Simulation summary

Lu2MgSiO6 (P21/c) by DFT-r2SCAN -> cell volume V (20 atoms) 201.2 Å³
Cu1 In1 O1 S1 (R3m) by DFT-PBEsol -> cell volume V (hexagonal axes, Z = 3) 175.4 Å³
Al5P2AsSb2 (I-4m2) by DFT-PBEsol -> cell volume V 482.9 Å³, number of atoms in the cell 20
BeScB3O7 (C2221) by DFT-HSE06 -> cell volume V 384.5 Å³, number of formula units Z 4
PtCoO₂ delafossite by HISS -> cell volume V (hexagonal axes, 12 atoms) 120.9 Å³
Au2 P1 Rb1 S4 (I222) by r2SCAN+rVV10 -> cell volume V 402.1 Å³, number of atoms in the cell 16
Cr8 O16 Rb1 (P4/n) by DFT-r2SCAN -> cell volume V (Z = 2) 561.0 Å³, volume per atom 11.22 Å³
Mo1 Si4 Ti1 (F222) by SevenNet-l3i5 (machine-learned potential) -> cell volume V 335.6 Å³, number of atoms in the cell 24